Task: estimate the r2SCAN result for GaAuMgCa in C2/m.
Answer: small-sphere absorption in water over the 400–700 nm range 20 μm²/μm³ and small-sphere absorption in water over the 700–1350 nm range 4.7 μm²/μm³

Q: What does r2SCAN give for Al3MoZr2 in R-3m?
A: The ΔEf is -0.48 eV atom⁻¹.

Task: estimate the r2SCAN result for Sr2SeO5 in I4mm (remark: signs depend on the cell's orientation).
Answer: electronic EO coefficient r33^el 0.27 pm/V, electronic EO coefficient r51^el -0.26 pm/V and electronic EO coefficient r13^el -0.24 pm/V

Q: What does r2SCAN give for KCeCO7P in P21?
A: The electron DOS mass mde is 33 mₑ, the effective conduction band density of states (300 K) is 4.8e+21 cm^-3, the energy of the next conduction band above the lowest one is 0.00 eV, the effective mass (holes) is 11 mₑ, the hole density-of-states effective mass is 13 mₑ and the hole effective density of states (Nv) at room temperature is 1.1e+21 cm^-3.